{"formula": "Zr₅TiZn₄", "sg": "P4/mmm", "xc": "r²SCAN", "energy above hull [meV/atom]": 12, "cohesive energy [eV/atom]": 4.15, "states at Fermi level [per eV per atom]": 0.56, "unenhanced Sommerfeld coefficient [mJ/(mol K²)]": 13.3, "density [g/cm³]": 6.73}